Within HSE06 hybrid DFT, Ge vacancy in AgGaGeS4 (I-4) is found to have a transition level above valence band (+2/0) of 0.66 eV, a transition level below conduction band (+2/0) of 2.41 eV, a transition level above valence band (-3/-4) of 2.49 eV and a transition level below conduction band (-3/-4) of 0.58 eV.